{"formula": "Cs2NiTeO6", "sg": "P-3m1", "case": "at 8 GPa", "xc": "hybrid DFT (HSE06)", "calculated band gap [eV]": 3.18}